DFT results

DFT (r2SCAN) predicts that Nd2Fe2O3Se2 (I4/mmm, #139) (300 K) has a wavenumber below which vibrational modes carry 50% of the heat current of 85 cm-1 and a wavenumber below which vibrational modes carry 90% of the heat current of 393 cm-1.
DFT (r2SCAN) gives Cu3Nb4O12 (Im-3, #204) a shear modulus of 96 GPa and a tensile modulus of 251 GPa.
DFT (r2SCAN) gives FeNi5Zn4 (P4/mmm, #123) a spectral extent of optical hyperbolicity of 0.00 eV and an average interband ε₂ between 800 and 2500 nm of 35.
r²SCAN+rVV10 with HSE06 band edges gives a Cu2GeSe3(010)/CaTiO3(001) stack a valence band step from CaTiO3 to Cu2GeSe3 of 3.22 eV and a conduction band step from CaTiO3 to Cu2GeSe3 of -0.220 eV.
DFT (r2SCAN) predicts that Li3Cu2Zn4(0001) surface (P-3m1, #164) has a surface energy σ of 0.79 J/m^2.
mBEEF gives the (001) surface of Rb2AgPS4 (P-1) (10.1 Å film) a surface ionization energy of 4.39 eV.
r²SCANh gives LaYO2F2 (P4mm, #99) (remark: doubtful: it includes the strain energy of another functional's geometry) a ΔH_mix relative to YOF (P4/nmm) and LaOF (P4/nmm) of 28.99 meV per atom.
r²SCAN+rVV10 gives La6EuOsBr12 (P-1) an electric field gradient Vzz at Eu of -2.14 ×10²¹ V/m², a Eu-site field-gradient asymmetry parameter of 0.64, an absolute value of the nuclear quadrupole coupling constant of europium of 46.8 MHz and a Eu NQR frequency ν_NQR (highest line) of 13.2 MHz.
In experiments on CeBr3 (P63/m), the refractive index is 2.09 (at 380 nm). hybrid DFT (HSE06) gives cerium(III) bromide (P6_3/m, #176) an ε∞ of 4.08, a refractive index n of 2.02, a linear birefringence of 0.110, a R (below Eg) of 0.114 and an electronic polarizability volume of 15.2 Å³ per formula unit.
DFT (r2SCAN) predicts that Th2Au (I4/mcm, #140) has a thorium 6d occupation number per atom of 3.0, an occupied Th 6d band center relative to the Fermi level of -1.60 eV, a thorium 5f occupation number per atom of 0.4, an occupied Th 5f band center relative to the Fermi level of -1.26 eV, a gold 5d occupation number per atom of 9.4 and an occupied Au 5d band center relative to the Fermi level of -5.36 eV.
r²SCAN+rVV10 with HSE06 band edges gives Li on Mg's site in Sr2MgSb2 (Cmc21) an acceptor ionization energy (0/−) of 0.05 eV and a transition level ε(0/−) measured down from the CBM of 1.32 eV.
r²SCAN+rVV10 gives LiBi2Cl7 (P-1, #2) a Bader partial charge averaged over Li sites of 0.92 e, a Bader partial charge averaged over Bi sites of 1.77 e and a Bader partial charge averaged over Cl sites of -0.64 e.